Computed values

rhombohedral Ir3Sn2S2 (space group R-3m) / PBEsol / density of states N(E) averaged over approximately E_F ± 0.2 eV: 0.352 states/eV per atom / Hill-averaged shear modulus G_H: 66.11 GPa / Young's modulus (Voigt–Reuss–Hill average): 170.5 GPa / C11: 236.9 GPa / C12: 102.4 GPa / C13: 75.57 GPa
orthorhombic Ca5Sb3 (space group Pnma), no spin / r²SCAN+rVV10 / ΔH_f: -1.16 eV per atom